Within DFT-PBEsol, niobium dioxide in I4$_{1}$/a, no. 88 is found to have a volume of the conventional unit cell (Z = 16) of 553.4 Å³.

ordered Ga$_{0.5}$Al$_{0.5}$N in R$\bar{3}$m, no. 166 was studied in DFT-PBEsol, where its volume of the conventional unit cell (hexagonal axes) equals 106.1 Å³ and its number of atoms in the cell equals 12.